First-principles data

- Ca2Pt3Cu [R-3m]: HSE06 DOS near E<sub>F</sub> (about ±0.4 eV) 0.385 states/eV per atom, shear modulus (VRH average) 50.95 GPa, VRH-averaged elastic modulus E 133.9 GPa, elastic stiffness coefficient c<sub>11</sub> 209.3 GPa, elastic stiffness coefficient c<sub>12</sub> 94.63 GPa, elastic stiffness coefficient c<sub>13</sub> 69.13 GPa
- Ni<sub>8</sub>Sb [I4/mmm]: r2SCAN Drude plasma energy ħΩ_p 4.58 eV, root-mean-square Fermi velocity 2.94 ×10⁵ m/s, interconnect figure of merit ρλ 8.47 ×10⁻¹⁶ Ω m², minimum plasma energy ħω_p 4.53 eV, Drude plasma energy (maximum over directions) 4.68 eV, ρ × λ (best axis) 7.73 ×10⁻¹⁶ Ω m²
- Rb<sub>2</sub>Mo<sub>2</sub>O<sub>5</sub>(C<sub>2</sub>O<sub>4</sub>)<sub>2</sub>·2H<sub>2</sub>O [P2<sub>1</sub>/c]: r2SCAN+U+rVV10 average Bader volume of Rb 24.9 Å³, average Bader volume of Mo 9.2 Å³, average Bader volume of H 1.7 Å³, average Bader volume of C 5.4 Å³, average Bader volume of O 16.9 Å³
- BaSrLaBiO<sub>6</sub> [Pc]: r2SCAN rms vibrational amplitude of barium along a single axis at T = 298 K 0.094 Å, rms vibrational amplitude of strontium along a single axis at T = 298 K 0.081 Å, rms vibrational amplitude of lanthanum along a single axis at T = 298 K 0.086 Å, rms vibrational amplitude of bismuth along a single axis at T = 298 K 0.064 Å, rms vibrational amplitude of oxygen along a single axis at T = 298 K 0.107 Å
- CsTlTiCl<sub>6</sub> [P312]: r2SCAN+rVV10 Cs 5p orbital occupancy per atom 6.0, occupied Cs 5p band center relative to the valence band maximum -6.52 eV, Tl 6s orbital occupancy per atom 1.9, occupied Tl 6s band center relative to the valence band maximum -2.75 eV, Tl 6p orbital occupancy per atom 0.7, Ti 3d orbital occupancy per atom 2.4
- Bi<sub>3</sub>Te<sub>2</sub>Se [P-3m1]: r2SCAN+rVV10 elongation of the Wulff shape 1, flatness of the Wulff polyhedron 3.13, percentage of total facet area from the dominant form in the equilibrium morphology 61 %, weighted surface energy of the Wulff shape 0.30 J/m2, formation energy E<sub>f</sub> of 5 nm NPs -0.183 eV/atom, sphericity of the Wulff shape 0.73
- Rh<sub>2</sub>MnSi [Fm-3m]: r2SCAN Fermi-level density of states 0.27 per eV per atom
- monoclinic Tl2ThI4Br2 [C2/m]: r2SCAN + SOC spin-orbit-induced spin splitting in the valence band 0.00 meV, VB spin-splitting coefficient α 0.00 eV Å, spin splitting of the conduction band 0.00 meV, spin-splitting coefficient α for conduction electrons 0.00 eV Å